crystal & symmetry & case & method & remark & result \\
\hline
C4H10N8O6 & P-1 & - & r²SCAN+rVV10 & - & conduction-band density-of-states effective mass 13 m_0; N_c at 300 K 1.2e+21 cm^-3; CB1–CB2 separation 0.04 eV; hole effective mass 9.1 m_0; hole DOS effective mass 5.9 m_0; valence band effective density of states N_v at 300 K 3.6e+20 cm^-3 \\
AlSnSbO6 & P-31c & at 600 kelvin & r²SCAN & - & ω at 50% κ_ph accumulation (100 nm grains) 121 1/cm; ω at 90% κ_ph accumulation (100 nm grains) 300 1/cm \\
sodium bismuth hafnium oxide NaBiHf2O6 & C2/m & substitutional Nb impurity at the Hf site (NbHf), sublattice concentration 1/6 & HISS & doubtful: differences from other cells or methods may come from unequal k-meshes, smearings or other settings & maximum atom-resolved spin moment 0.465 μ_B \\
I-42d ZnSnAs2(100) on P4/nmm Bi2OS2(001) & - & - & r²SCAN+rVV10 with HSE06 band edges & - & barrier height for holes going from ZnSnAs2 to Bi2OS2 1.18 eV; barrier height for electrons going from Bi2OS2 to ZnSnAs2 0.886 eV \\
C16H12ClNO2S & Cc & - & r²SCAN+rVV10 & - & V_zz at the N nucleus -5.94 ×10²¹ V/m²; EFG asymmetry parameter η at the N site 0.64; N quadrupolar coupling constant C_Q (absolute value) 2.94 MHz; frequency of the uppermost N NQR line 2.68 MHz; V_zz at the S nucleus 15.7 ×10²¹ V/m²; EFG asymmetry parameter η at the S site 0.53 \\
intermetallic LaMg6Sn6 & Immm & - & r²SCAN & - & shortest Sn–Sn bond length 2.86 Å; nearest-neighbour Mg–Sn distance 2.89 Å; nearest-neighbour La–Sn distance 3.24 Å \\
YCu5 (0001) [P6/mmm] on top of PtSe2 (0001) [P-3m1] & - & - & r²SCAN+rVV10 & - & ideal work of separation (W_sep) 1.54 J m⁻²; shortest film–substrate distance 2.32 Å; work function difference (YCu5 minus PtSe2) -0.82 eV \\
calcium gallium aluminum selenide CaGaAlSe4 & P4/nbm & electron carriers & r²SCAN+SOC & - & Seebeck coefficient at 300 K and a carrier concentration of 1e+18 cm⁻³ -386 μV K⁻¹; Seebeck coefficient at 300 K and a carrier concentration of 1e+19 cm⁻³ -206 μV K⁻¹; Seebeck coefficient at 300 K and a carrier concentration of 1e+20 cm⁻³ -106 μV K⁻¹; Seebeck coefficient at 300 K and a carrier concentration of 1e+21 cm⁻³ -50 μV K⁻¹ \\
La2Ru2Ga2B & C2/m & - & r²SCAN & - & V_zz at the La nucleus 5.36 ×10²¹ V/m²; EFG asymmetry parameter η at the La site 0.23; La quadrupolar coupling constant C_Q (absolute value) 26.7 MHz; frequency of the uppermost La NQR line 5.69 MHz; V_zz at the Ru nucleus 6.62 ×10²¹ V/m²; EFG asymmetry parameter η at the Ru site 0.28 \\
manganese rhodium carbide Mn4Rh4C & I4/mmm & - & r²SCAN & - & enthalpy of formation -0.34 eV atom⁻¹ \\
gallium aluminum phosphide Ga2AlP3 & Cmc21 & - & PET-OMAD-S+D3(BJ) (machine-learned potential) & - & enthalpy of formation -0.41 eV atom⁻¹ \\
rubidium silver oxide RbAgO2 & C2/c & (100) face, film 13.1 angstroms in thickness & HSE & - & average nearest-neighbor distance 2.162 Å; vertical distance between the film's topmost and bottommost nuclei 11.34 Å; shortest interatomic distance 1.971 Å \\